Computed values

When Zn$_{2}$Sn$_{2}$SbP$_{3}$ (space group C2) is calculated with r²SCANh, the net magnetic moment per f.u. is 0.00 μB.

When rhombohedral LaGaO$_{3}$ (space group R$\bar{3}$c) is calculated with HSE06, the net magnetic moment per f.u. is 0.00 μB.

When anti-CdI2-type Ti$_{2}$O is calculated with PBEsol, the net magnetic moment per f.u. is 0.00 μB.

We ran r2SCAN on CeAgSb2 (space group P4/nmm) (remark: other calculations of this phase find no net moment) and found that its net magnetic moment per f.u. is 0.73 μB.

We ran r2SCAN on CaSb$_{2}$Se$_{2}$F$_{4}$ (space group I4/mmm) and found that its net magnetic moment per f.u. is 0.00 μB.

We ran r²SCAN+rVV10 on C$_{6}$H$_{3}$N$_{2}$SBr (space group P$\bar{1}$) and found that its net magnetic moment per f.u. is 0.00 μB.

When Fe$_{5}$Co$_{2}$Al$_{7}$ intermetallic (space group C2/m) is calculated with r2SCAN, the net magnetic moment per f.u. is 0.00 μB.

When L12 PdCu$_{3}$ is calculated with r2SCAN, the net magnetic moment per f.u. is 0.00 μB.

We ran r2SCAN on osmium titanium silicide (Os$_{2}$TiSi) (space group Fm$\bar{3}$m) and found that its net magnetic moment per f.u. is 0.00 μB.

When vanadium molybdenum carbide (VMoC) (space group P31m) is calculated with r2SCAN, the net magnetic moment per f.u. is 0.00 μB.

We ran r2SCAN on radium zirconium oxide (RaZrO$_{3}$) (space group Pm$\bar{3}$m) and found that its net magnetic moment per f.u. is 0.00 μB.

When vanadium selenide (VSe$_{2}$) (space group R$\bar{3}$m) is calculated with PBE+D3(BJ), the net magnetic moment per f.u. is 0.44 μB.

We ran r²SCAN0 on potassium lithium beryllium fluoride (KLiBeF$_{4}$) (space group P6$_{3}$) and found that its net magnetic moment per f.u. is 0.00 μB.

When NaAcTi2O6 (space group Amm2) is calculated with r2SCAN, the net magnetic moment per f.u. is 0.00 μB.

We ran r2SCAN on manganese rhodium silicide (MnRhSi) (space group Pnma) and found that its net magnetic moment per f.u. is 3.83 μB.

When manganese nickel aluminum hydride (MnNi$_{6}$AlH) (space group F$\bar{4}$3m) is calculated with PBE, the net magnetic moment per f.u. is 4.5 μB.

When Ca$_{5}$Sn$_{3}$ intermetallic (space group I4/mcm) is calculated with r2SCAN, the net magnetic moment per f.u. is 0.60 μB.

When titanium nickel germanide (Ti$_{4}$Ni$_{5}$Ge$_{4}$) (space group P$\bar{4}$3m) is calculated with PBE, the net magnetic moment per f.u. is 0.00 μB.

When PrReOsB2 (space group F222) is calculated with r2SCAN (remark: 4f moments left out), the net magnetic moment per f.u. is 0.00 μB.

When indium iron gallium fluoride (InFeGaF$_{6}$) (space group C2) is calculated with HSE06, the net magnetic moment per f.u. is 4.00 μB.

We ran r²SCAN+rVV10 on K$_{2}$CuSbSe$_{4}$ (space group C222) and found that its net magnetic moment per f.u. is 0.00 μB.

We ran r²SCAN+rVV10 on Ta$_{8}$Mo$_{4}$SbSe$_{23}$ (space group Cm) and found that its net magnetic moment per f.u. is 0.00 μB.

When Zr$_{2}$Ni$_{6}$Rh intermetallic (space group C2/m) is calculated with r2SCAN, the net magnetic moment per f.u. is 1.07 μB.

We ran r2SCAN on Ni6ZnGa5 (space group P-3m1) and found that its net magnetic moment per f.u. is 0.00 μB.

We ran r2SCAN on Y$_{3}$ThN$_{3}$F$_{2}$ (space group R3m) and found that its net magnetic moment per f.u. is 0.00 μB.

When AgVOF$_{5}$ (space group Imm2) is calculated with r²SCAN+rVV10, the net magnetic moment per f.u. is 0.00 μB.

We ran r²SCAN+rVV10 on PaC (space group Cmcm) and found that its net magnetic moment per f.u. is 0.00 μB.

When α-MnMoO$_{4}$ (space group C2/m) is calculated with r2SCAN, the net magnetic moment per f.u. is 0.00 μB.

We ran r2SCAN on magnesium nickel silicide (Mg$_{3}$Ni$_{2}$Si$_{2}$) (space group Immm) and found that its net magnetic moment per f.u. is 0.00 μB.

When dysprosium titanium oxide (Dy$_{2}$Ti$_{3}$O$_{9}$) (space group Pnma) is calculated with r2SCAN (remark: 4f moments left out), the net magnetic moment per f.u. is 0.00 μB.

When niobium manganese phosphide (NbMnP) (space group Pnma) is calculated with r2SCAN, the net magnetic moment per f.u. is 0.00 μB.

We ran r2SCAN on Pd2US4 (space group I41/a) and found that its net magnetic moment per f.u. is 2.00 μB.